compound  space group  theory  result
rhombohedral NaScPo2  R-3m  HSE06  calculated minimum direct band gap 1.82 eV; calculated Eg (with SOC) 0.24 eV; calculated spin-orbit-corrected direct band-gap energy 0.87 eV
tetragonal Sr2Zn3In5  P-4m2  r2SCAN  Sr-4d N(EF) per eV per Sr atom 0.39; Zn-3d N(EF) per eV per Zn atom 0.008; In-5s N(EF) per eV per In atom 0.043; In-5p N(EF) per eV per In atom 0.28
Yb(BH4)2  Fddd  r2SCAN  distance to the convex hull 0.0 meV atom⁻¹; cohesive energy 3.39 eV atom⁻¹; ρ 3.37 g/cm3; formation energy per atom including spin-orbit coupling -0.377 eV atom⁻¹
Ag3PdSc3O8  C2/m  r2SCAN  nearest-neighbour Pd–O distance 2.03 Å; nearest-neighbour Ag–O distance 2.07 Å; nearest-neighbour Sc–O distance 2.07 Å